Simulation summary

At the DFT-r2SCAN level, a (102)-oriented BaNi₂Si₂ surface (space group No. 139) (spin-restricted) shows a work function of 3.84 eV.
At the DFT-r2SCAN level, a neutral Ge-site vacancy (V_Ge) in ε1-copper germanide (under germanium-rich conditions) shows a unrelaxed formation energy of 1.32 eV.